Calculated properties

Calculations on Tc3Fe9Co in P1 with DFT (r2SCAN) yield a unit cell volume (Z = 1) of 161.1 Å³.

Calculations on Ca4Zn2Al in R-3m with MACE-MPA-0 (machine-learned potential) yield a unit cell volume (hexagonal axes, Z = 3) of 593.1 Å³ and a volume per atom of 28.24 Å³.

Calculations on orthorhombic CdZn2Co6Si3 in Cmmm, #65 with DFT (PBEsol) yield a unit cell volume of 271.6 Å³, a number of formula units Z of 2 and a volume per atom of 11.32 Å³.

Calculations on orthorhombic Pt3BaO6 in Cmmm, #65 with PET-OMAD-S (machine-learned potential) yield a unit cell volume (20 atoms) of 255.4 Å³ and a volume per atom of 12.77 Å³.

With DFT (PBEsol), we obtain for Zn3Cd5Te8 in P1 a unit cell volume of 597.6 Å³ and a number of formula units Z of 1.

Calculations on tetragonal MnLaAs in P4/nmm, #129 with DFT (PBEsol) yield a unit cell volume of 119.5 Å³ and a number of atoms in the cell of 6.

Calculations on rhombohedral NaHF2 in R-3m, #166 with DFT (PBEsol) yield a unit cell volume (hexagonal axes) of 145.1 Å³ and a number of atoms in the cell of 12.

Calculations on CuAsTe in C2/m with r2SCAN+rVV10 yield a unit cell volume of 295.3 Å³ and a number of atoms in the cell of 12.

Calculations on triclinic Cr3Al5O12 in P1, #1 with r2SCAN+U yield a unit cell volume (20 atoms) of 179.6 Å³.

Calculations on hexagonal Ti2S in P6_3/mmc, #194 with GFN1-xTB (tight binding) yield a unit cell volume of 100.5 Å³, a number of atoms in the cell of 6 and a volume per atom of 16.74 Å³.

Calculations on BaIr4Si4 in I4/m with BEEF-vdW yield a unit cell volume (Z = 2) of 324.5 Å³ and a volume per atom of 18.03 Å³.

With r2SCAN+U, we obtain for CoF3 in C2/c a unit cell volume of 192.0 Å³ and a number of atoms in the cell of 16.